Calculations on Cu4MgO3 in Pm with r²SCAN yield a unit cell volume of 681.0 Å³, a number of atoms in the cell of 64 and a volume per atom of 10.64 Å³. Calculations on PdSn4 in Ccce with SevenNet-0 (machine-learned potential) yield a unit cell volume (Z = 4) of 497.8 Å³. With HSE06, we obtain for Ga3AlN3Sb in Cm a cell volume V (16 atoms) of 231.6 Å³. With r²SCAN, we obtain for B-type Sm2O3 a volume of the conventional unit cell (30 atoms) of 448.5 Å³. With r²SCAN, we obtain for Li2TlIn in F-43m a unit-cell volume (Z = 4) of 331.4 Å³ and a volume per atom of 20.71 Å³. With SevenNet-0 (machine-learned potential), we obtain for Mn4N in Pm-3m a cell volume (Z = 1) of 52.50 Å³ and a volume per atom of 10.50 Å³. Calculations on TiMoSi in Pnma with r²SCAN yield a cell volume of 181.6 Å³ and a number of formula units Z of 4. Calculations on C6N4 in Pm-3m with rVV10 yield a conventional cell volume (20 atoms) of 133.1 Å³.